r²SCAN predicts that Ho3Ni6Ga2 (Im-3m, no. 229) has a unit cell volume (44 atoms) of 679.4 Å³. PBE gives Co2BS4 (Fd-3m, no. 227) a unit cell volume (Z = 8) of 754.3 Å³.